Calculated properties

At the r²SCAN+SOC level, p-type conduction in Li₂SeO₄·H₂O (space group P2₁, No. 4) (remark: The holes are so heavy that they may hop rather than move in bands, which the calculation assumes) shows a thermoelectric power (TEP) at 600 K with doping of 1e+18 per cubic centimetre of 868 μV K⁻¹, a thermoelectric power (TEP) at 600 K with doping of 1e+19 per cubic centimetre of 670 μV K⁻¹, a thermoelectric power (TEP) at 600 K with doping of 1e+20 per cubic centimetre of 472 μV K⁻¹ and a thermoelectric power (TEP) at 600 K with doping of 1e+21 per cubic centimetre of 273 μV K⁻¹.
At the r²SCAN+SOC level, p-type conduction in CaAl₂SiO₆ (space group Cc, No. 9) (remark: The holes are so heavy that they may hop rather than move in bands, which the calculation assumes) shows a thermoelectric power (TEP) at 600 K with doping of 1e+18 per cubic centimetre of 850 μV K⁻¹, a thermoelectric power (TEP) at 600 K with doping of 1e+19 per cubic centimetre of 652 μV K⁻¹, a thermoelectric power (TEP) at 600 K with doping of 1e+20 per cubic centimetre of 454 μV K⁻¹ and a thermoelectric power (TEP) at 600 K with doping of 1e+21 per cubic centimetre of 256 μV K⁻¹.
According to r²SCAN+SOC, p-type conduction in Al₂SbP (space group I4̄2d, No. 122) has a thermoelectric power (TEP) at 600 K with doping of 1e+18 per cubic centimetre of 619 μV K⁻¹, a thermoelectric power (TEP) at 600 K with doping of 1e+19 per cubic centimetre of 424 μV K⁻¹, a thermoelectric power (TEP) at 600 K with doping of 1e+20 per cubic centimetre of 244 μV K⁻¹ and a thermoelectric power (TEP) at 600 K with doping of 1e+21 per cubic centimetre of 105 μV K⁻¹.
At the HSE06+SOC level, p-type conduction in Y₂Zr₈O₁₉ (space group P4̄m2, No. 115) (remark: The holes are so heavy that they may hop rather than move in bands, which the calculation assumes) shows a thermoelectric power (TEP) at 600 K with doping of 1e+18 per cubic centimetre of 751 μV K⁻¹, a thermoelectric power (TEP) at 600 K with doping of 1e+19 per cubic centimetre of 553 μV K⁻¹, a thermoelectric power (TEP) at 600 K with doping of 1e+20 per cubic centimetre of 354 μV K⁻¹ and a thermoelectric power (TEP) at 600 K with doping of 1e+21 per cubic centimetre of 157 μV K⁻¹.
At the HSE06+SOC level, mobile electrons in Cu₂CdSnSe₂S₂ (space group Fmm2, No. 42) shows a thermoelectric power (TEP) at 600 K with doping of 1e+18 per cubic centimetre of -324 μV K⁻¹, a thermoelectric power (TEP) at 600 K with doping of 1e+19 per cubic centimetre of -149 μV K⁻¹ and a thermoelectric power (TEP) at 600 K with doping of 1e+20 per cubic centimetre of -51 μV K⁻¹.
At the r²SCAN+SOC level, mobile electrons in La₂ZnO₄ (space group Pnma, No. 62) shows a thermoelectric power (TEP) at 600 K with doping of 1e+18 per cubic centimetre of -520 μV K⁻¹, a thermoelectric power (TEP) at 600 K with doping of 1e+19 per cubic centimetre of -324 μV K⁻¹ and a thermoelectric power (TEP) at 600 K with doping of 1e+20 per cubic centimetre of -146 μV K⁻¹.
At the HSE06+SOC level, electrons in In2TeSe (space group P-6m2) shows a thermoelectric power (TEP) at 600 K with doping of 1e+18 per cubic centimetre of -310 μV K⁻¹, a thermoelectric power (TEP) at 600 K with doping of 1e+19 per cubic centimetre of -139 μV K⁻¹ and a thermoelectric power (TEP) at 600 K with doping of 1e+20 per cubic centimetre of -45 μV K⁻¹.
At the r²SCAN+SOC level, mobile electrons in SrCaZnAsP (space group Cmc2₁, No. 36) shows a thermoelectric power (TEP) at 600 K with doping of 1e+18 per cubic centimetre of -498 μV K⁻¹, a thermoelectric power (TEP) at 600 K with doping of 1e+19 per cubic centimetre of -303 μV K⁻¹, a thermoelectric power (TEP) at 600 K with doping of 1e+20 per cubic centimetre of -132 μV K⁻¹ and a thermoelectric power (TEP) at 600 K with doping of 1e+21 per cubic centimetre of -55 μV K⁻¹.
At the HSE06+SOC level, p-type conduction in zinc tin arsenide (ZnSnAs₂) (space group R3m, No. 160) shows a thermoelectric power (TEP) at 600 K with doping of 1e+18 per cubic centimetre of -28 μV K⁻¹, a thermoelectric power (TEP) at 600 K with doping of 1e+19 per cubic centimetre of 121 μV K⁻¹, a thermoelectric power (TEP) at 600 K with doping of 1e+20 per cubic centimetre of 146 μV K⁻¹ and a thermoelectric power (TEP) at 600 K with doping of 1e+21 per cubic centimetre of 50 μV K⁻¹.
At the r²SCAN+SOC level, p-type conduction in thallium gallium diselenide (TlGaSe₂) (space group I4/mcm, No. 140) (remark: The undoped crystal's own electrons and holes change the coefficient by 10 μV/K or more up to 10¹⁸ per cm³ at 600 K and up to 10¹⁹ at 900 K, and the second set's often at heavier doping and lower temperature too. Those values hang on the gap, and on giving electrons and holes the same relaxation time. r2SCAN usually makes a gap too narrow. HSE06 gives these bands a gap of 0.73 eV) shows a thermoelectric power (TEP) at 600 K with doping of 1e+18 per cubic centimetre of 506 μV K⁻¹, a thermoelectric power (TEP) at 600 K with doping of 1e+19 per cubic centimetre of 370 μV K⁻¹, a thermoelectric power (TEP) at 600 K with doping of 1e+20 per cubic centimetre of 179 μV K⁻¹ and a thermoelectric power (TEP) at 600 K with doping of 1e+21 per cubic centimetre of 46 μV K⁻¹.
According to r²SCAN+SOC, electrons in Tl2TiO3 (space group Pnma) has a thermoelectric power (TEP) at 600 K with doping of 1e+18 per cubic centimetre of -498 μV K⁻¹, a thermoelectric power (TEP) at 600 K with doping of 1e+19 per cubic centimetre of -304 μV K⁻¹, a thermoelectric power (TEP) at 600 K with doping of 1e+20 per cubic centimetre of -146 μV K⁻¹ and a thermoelectric power (TEP) at 600 K with doping of 1e+21 per cubic centimetre of -66 μV K⁻¹.
According to HSE06+SOC, mobile electrons in MgHgSeS (space group R3m, No. 160) has a thermoelectric power (TEP) at 600 K with doping of 1e+18 per cubic centimetre of -323 μV K⁻¹, a thermoelectric power (TEP) at 600 K with doping of 1e+19 per cubic centimetre of -146 μV K⁻¹ and a thermoelectric power (TEP) at 600 K with doping of 1e+20 per cubic centimetre of -46 μV K⁻¹.
According to r²SCAN+SOC, p-type conduction in Ba₂Mg₂As₂O (space group C2/m, No. 12) has a thermoelectric power (TEP) at 600 K with doping of 1e+18 per cubic centimetre of 699 μV K⁻¹, a thermoelectric power (TEP) at 600 K with doping of 1e+19 per cubic centimetre of 501 μV K⁻¹, a thermoelectric power (TEP) at 600 K with doping of 1e+20 per cubic centimetre of 305 μV K⁻¹ and a thermoelectric power (TEP) at 600 K with doping of 1e+21 per cubic centimetre of 124 μV K⁻¹.
At the r²SCAN+SOC level, electrons in Pr2O2S (space group P-3m1) shows a thermoelectric power (TEP) at 600 K with doping of 1e+18 per cubic centimetre of -592 μV K⁻¹, a thermoelectric power (TEP) at 600 K with doping of 1e+19 per cubic centimetre of -394 μV K⁻¹, a thermoelectric power (TEP) at 600 K with doping of 1e+20 per cubic centimetre of -205 μV K⁻¹ and a thermoelectric power (TEP) at 600 K with doping of 1e+21 per cubic centimetre of -68 μV K⁻¹.
At the r²SCAN+SOC level, holes in KLuS2 (space group R-3m) shows a thermoelectric power (TEP) at 600 K with doping of 1e+18 per cubic centimetre of 631 μV K⁻¹, a thermoelectric power (TEP) at 600 K with doping of 1e+19 per cubic centimetre of 434 μV K⁻¹, a thermoelectric power (TEP) at 600 K with doping of 1e+20 per cubic centimetre of 247 μV K⁻¹ and a thermoelectric power (TEP) at 600 K with doping of 1e+21 per cubic centimetre of 92 μV K⁻¹.
At the r²SCAN+SOC level, mobile electrons in Ba(N₃)Cl (space group P2₁/m, No. 11) shows a thermoelectric power (TEP) at 600 K with doping of 1e+18 per cubic centimetre of -599 μV K⁻¹, a thermoelectric power (TEP) at 600 K with doping of 1e+19 per cubic centimetre of -402 μV K⁻¹, a thermoelectric power (TEP) at 600 K with doping of 1e+20 per cubic centimetre of -211 μV K⁻¹ and a thermoelectric power (TEP) at 600 K with doping of 1e+21 per cubic centimetre of -59 μV K⁻¹.
At the r²SCAN+SOC level, holes in BaSrF4 (space group I41/amd) (remark: The holes are so heavy that they may hop rather than move in bands, which the calculation assumes) shows a thermoelectric power (TEP) at 600 K with doping of 1e+18 per cubic centimetre of 875 μV K⁻¹, a thermoelectric power (TEP) at 600 K with doping of 1e+19 per cubic centimetre of 677 μV K⁻¹, a thermoelectric power (TEP) at 600 K with doping of 1e+20 per cubic centimetre of 479 μV K⁻¹ and a thermoelectric power (TEP) at 600 K with doping of 1e+21 per cubic centimetre of 280 μV K⁻¹.
According to r²SCAN+SOC, mobile electrons in lanthanum fluoride selenide (LaSeF) (space group P6̄m2, No. 187) has a thermoelectric power (TEP) at 600 K with doping of 1e+18 per cubic centimetre of -470 μV K⁻¹, a thermoelectric power (TEP) at 600 K with doping of 1e+19 per cubic centimetre of -276 μV K⁻¹ and a thermoelectric power (TEP) at 600 K with doping of 1e+20 per cubic centimetre of -110 μV K⁻¹.
According to HSE06+SOC, mobile electrons in InAl₃As₄ (space group P4̄3m, No. 215) has a thermoelectric power (TEP) at 600 K with doping of 1e+18 per cubic centimetre of -582 μV K⁻¹, a thermoelectric power (TEP) at 600 K with doping of 1e+19 per cubic centimetre of -386 μV K⁻¹, a thermoelectric power (TEP) at 600 K with doping of 1e+20 per cubic centimetre of -201 μV K⁻¹ and a thermoelectric power (TEP) at 600 K with doping of 1e+21 per cubic centimetre of -78 μV K⁻¹.
According to HSE06+SOC, mobile electrons in Pt₂SeS₃ (space group C2/m, No. 12) has a thermoelectric power (TEP) at 600 K with doping of 1e+18 per cubic centimetre of -666 μV K⁻¹, a thermoelectric power (TEP) at 600 K with doping of 1e+19 per cubic centimetre of -469 μV K⁻¹, a thermoelectric power (TEP) at 600 K with doping of 1e+20 per cubic centimetre of -276 μV K⁻¹ and a thermoelectric power (TEP) at 600 K with doping of 1e+21 per cubic centimetre of -111 μV K⁻¹.
At the HSE06+SOC level, p-type conduction in marcasite iron(II) disulfide (space group Pnnm, No. 58) shows a thermoelectric power (TEP) at 600 K with doping of 1e+18 per cubic centimetre of 594 μV K⁻¹, a thermoelectric power (TEP) at 600 K with doping of 1e+19 per cubic centimetre of 397 μV K⁻¹, a thermoelectric power (TEP) at 600 K with doping of 1e+20 per cubic centimetre of 209 μV K⁻¹ and a thermoelectric power (TEP) at 600 K with doping of 1e+21 per cubic centimetre of 81 μV K⁻¹.
According to HSE06+SOC, p-type conduction in TeSe₃O₉ (space group Cc, No. 9) (remark: The holes are so heavy that they may hop rather than move in bands, which the calculation assumes) has a thermoelectric power (TEP) at 600 K with doping of 1e+18 per cubic centimetre of 787 μV K⁻¹, a thermoelectric power (TEP) at 600 K with doping of 1e+19 per cubic centimetre of 588 μV K⁻¹, a thermoelectric power (TEP) at 600 K with doping of 1e+20 per cubic centimetre of 389 μV K⁻¹ and a thermoelectric power (TEP) at 600 K with doping of 1e+21 per cubic centimetre of 186 μV K⁻¹.
According to r²SCAN+SOC, holes in In4P6N12S (space group Cm) (remark: The undoped crystal's own electrons and holes change the coefficient by 10 μV/K or more up to 10¹⁹ per cm³ at 900 K, and the second set's often at heavier doping and lower temperature too. Those values hang on the gap, and on giving electrons and holes the same relaxation time. r2SCAN usually makes a gap too narrow. HSE06 gives these bands a gap of 1.52 eV) has a thermoelectric power (TEP) at 600 K with doping of 1e+18 per cubic centimetre of 702 μV K⁻¹, a thermoelectric power (TEP) at 600 K with doping of 1e+19 per cubic centimetre of 504 μV K⁻¹, a thermoelectric power (TEP) at 600 K with doping of 1e+20 per cubic centimetre of 307 μV K⁻¹ and a thermoelectric power (TEP) at 600 K with doping of 1e+21 per cubic centimetre of 114 μV K⁻¹.
According to r²SCAN+SOC, p-type conduction in Ag₂CdSiSe₃S (space group Cm, No. 8) (remark: The undoped crystal's own electrons and holes change the coefficient by 10 μV/K or more up to 10¹⁸ per cm³ at 900 K, and the second set's often at heavier doping and lower temperature too. Those values hang on the gap, and on giving electrons and holes the same relaxation time. r2SCAN usually makes a gap too narrow. HSE06 gives these bands a gap of 1.51 eV) has a thermoelectric power (TEP) at 600 K with doping of 1e+18 per cubic centimetre of 647 μV K⁻¹, a thermoelectric power (TEP) at 600 K with doping of 1e+19 per cubic centimetre of 450 μV K⁻¹, a thermoelectric power (TEP) at 600 K with doping of 1e+20 per cubic centimetre of 260 μV K⁻¹ and a thermoelectric power (TEP) at 600 K with doping of 1e+21 per cubic centimetre of 112 μV K⁻¹.